First-principles data

beta-silver cadmium iodide [I$\bar{4}$2m]
functional: r²SCAN+rVV10
energy above hull: 21 meV/atom
cohesive energy: 2.36 eV/atom
density: 5.41 g/cm³
formation energy with spin-orbit coupling: -0.423 eV/atom